DFT results

| crystal | symmetry | functional | width of hyperbolic range [eV] | mean interband ε2 from 800 to 2500 nm |
|---|---|---|---|---|
| orthorhombic RhW3Ta4 | Pmmm, #47 | r2SCAN meta-GGA | 0.00 | 51 |
| rhombohedral ZnCuIrBa | R3m, #160 | r2SCAN meta-GGA | 0.00 | 19 |
| orthorhombic AuAgHf4N2 | Amm2, #38 | r2SCAN meta-GGA | 0.00 | 30 |
| rhombohedral Au2PdBa | R-3m, #166 | r2SCAN meta-GGA | 0.00 | 8.6 |
| Sr4Zn2In | R-3m | r2SCAN meta-GGA | 0.00 | 38 |
| tetragonal Sn4Ga3PdBa2 | P-4m2, #115 | r2SCAN meta-GGA | 0.00 | 36 |
| orthorhombic Co3Mn | Pmmn, #59 | r2SCAN meta-GGA | 0.00 | 40 |
| Sn2SbAs | R3m | r2SCAN+rVV10 | 0.00 | 63 |
| monoclinic In5Pd2Mg4 | P2/m, #10 | r2SCAN meta-GGA | 0.00 | 68 |
| tetragonal Al4NiFe2 | I4/mmm, #139 | r2SCAN meta-GGA | 0.00 | 45 |
| orthorhombic TaZr3 | Cmcm, #63 | r2SCAN meta-GGA | 0.00 | 55 |
| monoclinic Pd2Ca8Sb | C2/m, #12 | r2SCAN meta-GGA | 0.00 | 30 |
| CoRh4Pt | P4/mmm | r2SCAN meta-GGA | 0.00 | 86 |
| orthorhombic Pd2Ba7Na3 | Cmmm, #65 | r2SCAN meta-GGA | 0.00 | 24 |
| orthorhombic NiMgSi | Pnma, #62 | r2SCAN meta-GGA | 0.00 | 39 |
| tetragonal BiGaIn5 | P4/mmm, #123 | r2SCAN meta-GGA | 0.00 | 75 |